{"formula": "orthorhombic YCuOS", "sg": "Pmmn", "xc": "r²SCAN shifted to the HSE06 gap", "refractive index at 589 nm (along a)": 2.49, "refractive index at 589 nm (along b)": 2.44, "refractive index at 589 nm (along c)": 2.44}
{"formula": "orthorhombic barium zirconium selenide BaZr2Se4", "sg": "Cmcm", "xc": "r²SCAN+rVV10", "permittivity at 633 nm (ε1)": 6.6, "permittivity at 633 nm (ε2)": 7.5}
{"formula": "hexagonal manganese aluminum silicide MnAl2Si", "sg": "P6_3/mmc", "xc": "DFT-r2SCAN", "remark": "The state that began with all its spins parallel has lost its moments, and lies 12 meV per spin above this order in r2SCAN, which is far less than parallel spins do in the model. So its spins don't follow the model, and none of these values can be relied on", "magnon bandwidth [meV]": 300, "slowest magnon speed [km/s]": 37}
{"formula": "KCa4(BO3)3", "sg": "Ama2", "case": "holes", "xc": "r²SCAN + SOC", "remark": "The holes are so heavy that they may hop rather than move in bands, which the calculation assumes", "highest power factor over relaxation time (300 K) [×10¹⁰ W/(m K² s)]": 5.8, "highest power factor over relaxation time (600 K) [×10¹⁰ W/(m K² s)]": 5.6, "highest power factor over relaxation time (900 K) [×10¹⁰ W/(m K² s)]": 4.7}
{"formula": "tetragonal intermetallic CaLa2MgFe", "sg": "P4/mmm", "xc": "DFT-r2SCAN", "volume [Å³/atom]": 31.2}
{"formula": "MgTi2O2(PO4)2", "sg": "P21/c", "case": "Ti vacancy", "xc": "r²SCAN with HSE06 band edges", "transition level above valence band (-1/-2) [eV]": 2.52, "transition level below conduction band (-1/-2) [eV]": 2.54, "transition level above valence band (-2/-4) [eV]": 2.93, "transition level below conduction band (-2/-4) [eV]": 2.13}
{"formula": "Pmmn Cu3Al(001) on P63/mmc WSe2(0001)", "xc": "r²SCAN+rVV10", "remark": "this method failed a lab check: work of separation", "work of separation [J/m²]": 0.591}
{"formula": "tetragonal strontium palladium tin phosphide SrPd2SnP", "sg": "P4/nmm", "xc": "DFT-r2SCAN", "permittivity at 633 nm (ε1)": -7.6, "permittivity at 633 nm (ε2)": 10}